DFT results

When Sc₂ZrCo₅B₂ (P4/mbm) is calculated with r²SCAN, the energy above the convex hull is 66 meV per atom, the atomisation energy per atom is 5.39 eV/atom, the D(E_F) is 0.21 per eV per atom, the γ_band is 4.9 mJ/(mol K²) and the calculated density is 6.83 g/cm3.

We ran r²SCAN on La₃Fe₂C₆ (P2₁/m) and found that its energy above the convex hull is 48 meV per atom, its atomisation energy per atom is 6.29 eV/atom, its D(E_F) is 0.27 per eV per atom, its γ_band is 7.2 mJ/(mol K²) and its calculated density is 6.04 g/cm3.